When Bi₂MnTe₄ (manganese bismuth telluride) [R-3m] is calculated with r2SCAN+rVV10, the formation energy is -0.3 eV per atom. When C₁₁H₁₄N₂O₃ [P1] is calculated with r2SCAN+rVV10 shifted to the HSE06 gap, the refractive index at 589 nm (at 28° from c) is 1.68, the refractive index at 589 nm (at 40° from a) is 1.94 and the refractive index at 589 nm (at 38° from b) is 1.97. We ran r2SCAN+rVV10 on Ba3AlS5 [I4/mcm] and found that its states at the Fermi level per eV per atom of its element (Ba 5d) is 0.13, its states at the Fermi level per eV per atom of its element (Al 3p) is 0.019 and its states at the Fermi level per eV per atom of its element (S 3p) is 1.22. We ran r2SCAN+rVV10 on Pb₂ZrTiO₆(110) [perovskite (100)] with a CuS₂(100) overlayer and found that its shortest distance across is 2.73 Å and its interface dipole is -0.17 eV. We ran r2SCAN+rVV10 on C26H36CoN2O14 [P-1] and found that its magnetic moment is 0.0 μB per atom. We ran r²SCAN on AsGaNi₅ [P4/mmm] and found that its volume is 12 Å³ per atom. When Ir₇NiTa₄ [C2/m] ((001) biaxial strain, ε = +1%) is calculated with GGA-PBEsol, the volume is 15 Å³ per atom. We ran r²SCAN on Cu₂Se₃SiTeZn [Cm] (T/K = 600) and found that its lattice thermal conductivity (a) is 2.5 W/(m K), its lattice thermal conductivity (b) is 2.4 W/(m K) and its lattice thermal conductivity (c) is 2.3 W/(m K). When a silicon vacancy in chalcopyrite Sb₂SiZn is calculated with r2SCAN+rVV10 with HSE06 band edges (remark: further charges may be stable), the zero phonon line (electron capture at charge -2) is 0.64 eV, the relaxation energy (electron capture at charge -2) is 0.14 eV, the mean phonon energy (electron capture at charge -2) is 20 meV, the lower bound on the Huang Rhys factor (electron capture at charge -2) is 7.0, the classical barrier to nonradiative capture (electron capture at charge -2) is 0.46 eV and the emission peak if radiative (electron capture at charge -2) is 0.50 eV. We ran PET-OMAD-S (machine-learned potential) on GaRhTi [P6₃/mmc] (remark: without LO-TO splitting) and found that its highest zone-center phonon is 306 cm⁻¹. We ran r²SCAN on the (001) surface of NpS (neptunium monosulfide) [Fm-3m] (5.4 Å thick layer) and found that its magnetic moment is 2.1 μB per atom. We ran r2SCAN shifted to the HSE06 gap on Cs2RbLaF6 [P21/c] and found that its refractive index at long wavelengths is 1.47, its electronic permittivity is 2.16, its refractive index at 589 nm is 1.48, its birefringence at long wavelengths is 0.003, its birefringence at 589 nm is 0.003 and its Abbe number is 81. When Fe₈MgSc₃ [R3m] is calculated with r²SCAN, the lattice constant a is 4.987 Å and the lattice constant c is 24.44 Å. When the interface of AlGaAs (Al content 87.5%) with Ge (substrate: Al₀.₈₇₅Ga₀.₁₂₅As(110)) is calculated with HSE06 + spin-orbit coupling (remark: this method failed a lab check: barrier for electrons), the electron barrier from the first layer into the second is -0.125 eV. When the (100) AlAu surface [I4/mcm] (13.1 Å thick layer) is calculated with r²SCAN, the work function is 4.2 eV. We ran r²SCAN on Fe₂Ni₃Pd₂ [C2/m] and found that its states at the Fermi level per eV per atom of its element (Fe 3d) is 0.68, its states at the Fermi level per eV per atom of its element (Ni 3d) is 0.80 and its states at the Fermi level per eV per atom of its element (Pd 4d) is 0.25. When BCoGa [Pmma] is calculated with r²SCAN, the density is 6.98 g/cm³, the energy above competing phases is 75 meV/atom, the cohesive energy is 4.72 eV/atom and the states at Fermi level is 0.33 per eV per atom. We ran r2SCAN+rVV10 on Ga₂MgTe₄ [Pc] and found that its magnetic moment is 0.0 μB per atom. When LaPd₃S₄ [Pm-3n] is calculated with r²SCAN, the states at the Fermi level is 0.44 per eV per atom. When BiCuTi [Pmma] is calculated with r2SCAN+rVV10, the states at Fermi level with spin-orbit coupling is 0.53 per eV per atom. When NaO₅PZr [C2/c] is calculated with HSE06, the calculated band gap is 5.9 eV. When Rb3NaMg2Br8 [P-3m1] is calculated with r2SCAN + spin-orbit coupling, the valence spin splitting is 0.00 meV, the valence spin splitting coefficient α is 0.00 eV Å, the conduction spin splitting is 0.00 meV and the conduction spin splitting coefficient α is 0.00 eV Å. When ordered Zn₀.₂Hg₀.₈Se [I-4] is calculated with r²SCAN, the lowest optical phonon at the zone centre (negative if imaginary) is 22.68 cm⁻¹. When Ir₂PdY₃ [P4/mmm] is calculated with r²SCAN, the resistivity times mean free path along worst axis is 18.1 ×10⁻¹⁶ Ω m². When In4Te3 [Pnnm] is calculated with r2SCAN+rVV10, the density is 6.22 g/cm³, the energy above competing phases is -1 meV/atom and the cohesive energy is 2.96 eV/atom. When ScNiGaN [P4/nmm] is calculated with r²SCAN, the permittivity at 633 nm (ε1) is 5.4 and the permittivity at 633 nm (ε2) is 16. We ran HSE06 on Cs2InCrCl6 [Fm-3m] and found that its sizes of the largest moments within atomic spheres (Cr) is 2.90 μB. We ran HSE06 on an interstitial sodium atom in O₄₅.₄₅Hf₁₈.₁₈Si₁₈.₁₈N₁₈.₁₈ glass (remark: this method failed its lab check in oxides; a learned potential made the glass; the carrier often lies away from the defect) and found that its standard deviation over sites of the transition level above valence band (+1/0) is 0.28 eV. We ran r²SCAN on TiRh4In3 [I4/mmm] and found that its shear modulus is 72.0 GPa, its Young's modulus is 191 GPa, its Poisson ratio is 0.32, its density is 10.4 g/cm³, its hydrostatic bulk modulus is 181 GPa and its universal anisotropy index is 0.77. We ran SCAN+rVV10 on Nb₄Si₄TaTi [P4/m] and found that its formation energy is -0.7 eV per atom. We ran r²SCAN on the (110) chalcopyrite copper gallium diselenide surface [I-42d] and found that its surface energy is 0.4 J/m². We ran Boltzmann equation in PET-OMat, on a structure that the potential relaxed and DFT didn't on CsIr₂O₁₂RbTa₂ [Imm2] (temperature: 300) (remark: without scattering by spins) and found that its lattice thermal conductivity along b at 300 K by the Boltzmann equation in a learned potential is 1.13 W/(m K) and its lattice thermal conductivity along c at 300 K by the Boltzmann equation in a learned potential is 1.07 W/(m K).